Calculated properties

At the r²SCAN shifted to the HSE06 gap level, LiAuGa2Se4 [I-4] shows a calculated onset–gap separation (E_onset − E_gap) of 0.08 eV, a photon energy at which the direct absorption coefficient reaches 10 μm⁻¹ of 2.82 eV, an optical absorption coefficient for vertical transitions at a wavelength of 589 nm of 4.1 per μm and a maximum theoretical PV efficiency for a 0.5-micrometer-thick absorber (direct absorption only) of 25.8 %.

According to r²SCAN shifted to the HSE06 gap, Cu2CdSiS4 [I-42m] has a calculated onset–gap separation (E_onset − E_gap) of 0.09 eV, a photon energy at which the direct absorption coefficient reaches 10 μm⁻¹ of 3.58 eV, an optical absorption coefficient for vertical transitions at a wavelength of 589 nm of 0.00 per μm and a maximum theoretical PV efficiency for a 0.5-micrometer-thick absorber (direct absorption only) of 13.8 %.

According to r²SCAN shifted to the HSE06 gap, NaCuPaS3 [Cmcm] has a calculated onset–gap separation (E_onset − E_gap) of 0.12 eV, an optical absorption coefficient for vertical transitions at a wavelength of 589 nm of 0.89 per μm and a maximum theoretical PV efficiency for a 0.5-micrometer-thick absorber (direct absorption only) of 17.5 %.

At the r²SCAN+rVV10 shifted to the HSE06 gap level, Na2ScSbSe4 [P2/m] shows a calculated onset–gap separation (E_onset − E_gap) of 0.25 eV, a photon energy at which the direct absorption coefficient reaches 10 μm⁻¹ of 2.36 eV, an optical absorption coefficient for vertical transitions at a wavelength of 589 nm of 1.6 per μm and a maximum theoretical PV efficiency for a 0.5-micrometer-thick absorber (direct absorption only) of 20.4 %.

At the r²SCAN+U shifted to the HSE06 gap level, Li2VO2F2 [Cm] shows a calculated onset–gap separation (E_onset − E_gap) of 0.00 eV, a photon energy at which the direct absorption coefficient reaches 10 μm⁻¹ of 2.79 eV, an optical absorption coefficient for vertical transitions at a wavelength of 589 nm of 0.00 per μm and a maximum theoretical PV efficiency for a 0.5-micrometer-thick absorber (direct absorption only) of 7.2 %.

At the r²SCAN+U shifted to the HSE06 gap level, MnFeCrO4 [P4_122] shows a calculated onset–gap separation (E_onset − E_gap) of 0.03 eV, a photon energy at which the direct absorption coefficient reaches 10 μm⁻¹ of 2.85 eV, an optical absorption coefficient for vertical transitions at a wavelength of 589 nm of 0.00 per μm and a maximum theoretical PV efficiency for a 0.5-micrometer-thick absorber (direct absorption only) of 8.7 %.

At the r²SCAN shifted to the HSE06 gap level, Bi2PdAuO6 [P21/c] shows a calculated onset–gap separation (E_onset − E_gap) of 0.07 eV, a photon energy at which the direct absorption coefficient reaches 10 μm⁻¹ of 1.65 eV, an optical absorption coefficient for vertical transitions at a wavelength of 589 nm of 20 per μm and a maximum theoretical PV efficiency for a 0.5-micrometer-thick absorber (direct absorption only) of 31.1 %.

According to r²SCAN shifted to the HSE06 gap, LiNb3Cl8 [Cmce] has a calculated onset–gap separation (E_onset − E_gap) of 0.01 eV, a photon energy at which the direct absorption coefficient reaches 10 μm⁻¹ of 1.47 eV, an optical absorption coefficient for vertical transitions at a wavelength of 589 nm of 0.00 per μm and a maximum theoretical PV efficiency for a 0.5-micrometer-thick absorber (direct absorption only) of 21.8 %.

According to r²SCAN shifted to the HSE06 gap, Mg3AsN [R-3c] has a calculated onset–gap separation (E_onset − E_gap) of 0.06 eV, a photon energy at which the direct absorption coefficient reaches 10 μm⁻¹ of 2.76 eV, an optical absorption coefficient for vertical transitions at a wavelength of 589 nm of 0.00 per μm and a maximum theoretical PV efficiency for a 0.5-micrometer-thick absorber (direct absorption only) of 15.6 %.

At the r²SCAN+U shifted to the HSE06 gap level, Mn3Cr2Sb(PO4)6 [P1] shows a calculated onset–gap separation (E_onset − E_gap) of 0.00 eV, a photon energy at which the direct absorption coefficient reaches 10 μm⁻¹ of 1.18 eV, an optical absorption coefficient for vertical transitions at a wavelength of 589 nm of 1.7 per μm and a maximum theoretical PV efficiency for a 0.5-micrometer-thick absorber (direct absorption only) of 29.4 %.

According to r²SCAN+rVV10 shifted to the HSE06 gap, Rb3Ac3NpSe8 [R-3m] has a calculated onset–gap separation (E_onset − E_gap) of 0.16 eV, a photon energy at which the direct absorption coefficient reaches 10 μm⁻¹ of 4.01 eV, an optical absorption coefficient for vertical transitions at a wavelength of 589 nm of 0.00 per μm and a maximum theoretical PV efficiency for a 0.5-micrometer-thick absorber (direct absorption only) of 6.7 %.

At the r²SCAN+rVV10 shifted to the HSE06 gap level, Rb3YU2Se6 [C2/m] shows a calculated onset–gap separation (E_onset − E_gap) of 0.00 eV, a photon energy at which the direct absorption coefficient reaches 10 μm⁻¹ of 1.47 eV, an optical absorption coefficient for vertical transitions at a wavelength of 589 nm of 13 per μm and a maximum theoretical PV efficiency for a 0.5-micrometer-thick absorber (direct absorption only) of 32.6 %.

At the r²SCAN+U shifted to the HSE06 gap level, MgNiMoO(PO4)2 [Pnma] shows a calculated onset–gap separation (E_onset − E_gap) of 0.12 eV, a photon energy at which the direct absorption coefficient reaches 10 μm⁻¹ of 3.91 eV, an optical absorption coefficient for vertical transitions at a wavelength of 589 nm of 0.28 per μm and a maximum theoretical PV efficiency for a 0.5-micrometer-thick absorber (direct absorption only) of 11.0 %.

At the r²SCAN+rVV10 shifted to the HSE06 gap level, Bi2OS2 [P4/nmm] shows a calculated onset–gap separation (E_onset − E_gap) of 0.00 eV, a photon energy at which the direct absorption coefficient reaches 10 μm⁻¹ of 1.75 eV, an optical absorption coefficient for vertical transitions at a wavelength of 589 nm of 29 per μm and a maximum theoretical PV efficiency for a 0.5-micrometer-thick absorber (direct absorption only) of 32.7 %.

At the r²SCAN+U+rVV10 shifted to the HSE06 gap level, Tl2VCl3F [Immm] shows a calculated onset–gap separation (E_onset − E_gap) of 1.08 eV, a photon energy at which the direct absorption coefficient reaches 10 μm⁻¹ of 4.95 eV, an optical absorption coefficient for vertical transitions at a wavelength of 589 nm of 0.00 per μm and a maximum theoretical PV efficiency for a 0.5-micrometer-thick absorber (direct absorption only) of 3.7 %.

According to r²SCAN+U shifted to the HSE06 gap, Na2BaWF8 [P-1] has a calculated onset–gap separation (E_onset − E_gap) of 1.24 eV, a photon energy at which the direct absorption coefficient reaches 10 μm⁻¹ of 6.36 eV, an optical absorption coefficient for vertical transitions at a wavelength of 589 nm of 0.00 per μm and a maximum theoretical PV efficiency for a 0.5-micrometer-thick absorber (direct absorption only) of 0.5 %.